Calculated properties

PBEsol run on rock-salt ScSb, at 3 GPa finished: DOS near EF (about ±0.2 eV) = 0.186 states/eV per atom, mean Fermi speed = 7.126 10⁵ m/s, polycrystalline shear modulus in the Voigt-Reuss-Hill approximation = 39.78 GPa, polycrystalline Young's modulus (Hill) = 103.0 GPa, elastic stiffness constant C11 = 199.0 GPa, elastic stiffness constant C12 = 26.11 GPa
optB88-vdW run on NbVC2 (P3m1), on the lattice of NbSiC2 finished: DOS near EF (about ±0.2 eV) = 0.822 states/eV per atom, mean Fermi speed = 3.232 10⁵ m/s
PBEsol run on rock-salt TiC (Fm-3m), +2.25% shear strain between [110] and [001] finished: DOS near EF (about ±0.2 eV) = 0.151 states/eV per atom, mean Fermi speed = 5.403 10⁵ m/s, orientationally averaged unscreened plasma frequency = 3.630 eV, direction-averaged ρλ = 23.09 10⁻¹⁶ Ω m², strain energy per atom = 2.621 meV atom⁻¹, shear stress = 3.816 GPa
PBEsol run on Li2PdAl (F-43m) finished: DOS near EF (about ±0.2 eV) = 0.363 states/eV per atom, mean Fermi speed = 8.573 10⁵ m/s, polycrystalline shear modulus in the Voigt-Reuss-Hill approximation = 33.64 GPa, polycrystalline Young's modulus (Hill) = 87.76 GPa, elastic stiffness constant C11 = 96.43 GPa, elastic stiffness constant C12 = 63.89 GPa
LDA run on MgLiBi (F-43m) finished: DOS near EF (about ±0.2 eV) = 0.241 states/eV per atom, mean Fermi speed = 6.679 10⁵ m/s
PBEsol run on rock-salt NbC, +1.5% uniaxial strain along [001], other dimensions held finished: DOS near EF (about ±0.2 eV) = 0.368 states/eV per atom, mean Fermi speed = 8.071 10⁵ m/s, orientationally averaged unscreened plasma frequency = 7.490 eV, in-plane Drude plasma frequency = 7.527 eV, intraband plasma frequency ωp (E ∥ c) = 7.415 eV, direction-averaged ρλ = 7.150 10⁻¹⁶ Ω m²
PBE run on PdNi7 (Pmmm), +1.5% biaxial strain in the (001) plane, other dimensions held finished: DOS near EF (about ±0.2 eV) = 1.734 states/eV per atom, spin polarization near the Fermi level = -80.36 %, maximum spin magnetic moment on a single atom = 0.690 μ_B, strain energy per atom = 6.437 meV atom⁻¹, mean in-plane stress (negative in compression) = 6.031 GPa
PBEsol run on Ti₂Fe (I4/mcm) finished: DOS near EF (about ±0.2 eV) = 1.133 states/eV per atom, polycrystalline shear modulus in the Voigt-Reuss-Hill approximation = 22.86 GPa, polycrystalline Young's modulus (Hill) = 65.39 GPa, elastic stiffness constant C11 = 189.0 GPa, elastic stiffness constant C12 = 183.8 GPa, elastic stiffness constant C13 = 98.41 GPa